First-principles data

Calculations on hcp Ni [P63/mmc] with PBE yield a cell volume V of 21.84 Å³ and a number of atoms in the cell of 2.
With PBE+D3(BJ), we obtain for 3R-WS2 [R3m, No. 160] a volume of the unit cell (hexagonal axes, Z = 3) of 156.3 Å³ and a volume per atom of 17.36 Å³.
Calculations on CsMg3CdBi3 [Pmm2, No. 25] with PBEsol yield a volume of the unit cell (8 atoms) of 262.1 Å³.
With PET-OMat-S (machine-learned potential), we obtain for Mg3BN3 [P4/mmm] a volume of the conventional unit cell of 76.37 Å³ and a number of atoms in the cell of 7.
With PBE, we obtain for Sr3Dy2CoCd4 [P4/mmm, No. 123] a volume of the unit cell of 287.4 Å³, a number of atoms in the cell of 10 and a volume per atom of 28.74 Å³.
With r2SCAN+rVV10, we obtain for PbSb2Te4 [R-3m, No. 166] a cell volume (hexagonal axes) of 692.2 Å³ and a number of atoms in the cell of 21.
With LDA, we obtain for Sn [P63/mmc, No. 194] a cell volume (8 atoms) of 269.0 Å³.
With r2SCAN, we obtain for CsBa4SrTa3Nb3O18 [Pmm2, No. 25] a volume of the unit cell of 410.4 Å³ and a number of atoms in the cell of 30.